Calculated properties

We ran HSE on Zr₄CuAg in P4/mmm, tetragonal and found that its frequency of the lowest Γ-point optical mode (negative values denote imaginary frequencies) is 74.85 cm⁻¹.
When Rb₂K₂Ag₂AsP in Pm, monoclinic is calculated with r²SCAN, the E_mix (ref. RbKAgP and RbKAgAs, both P21/m) is 0.589 meV per atom.
When CsRbH₄N₂ in Pm, monoclinic is calculated with r²SCAN, the lattice parameter along the a axis is 5.000 angstrom, the b-axis lattice constant is 4.100 angstrom, the lattice constant c is 6.576 angstrom, the theoretical density is 3.124 g/cm3, the mean nearest-neighbor separation is 1.515 angstrom and the angle β between the conventional lattice vectors a and c is 99.15 deg.
We ran r²SCAN+rVV10 on K₆Na₃AlSb₄ in P6₃/mmc, hexagonal and found that its rate of change of the band gap with pressure is 102 meV/GPa, its calculated volumetric deformation potential of the energy gap is -2.04 eV, its calculated dE_g^dir/d ln V is -1.95 eV and its modulus of hydrostatic compression is 20.0 GPa.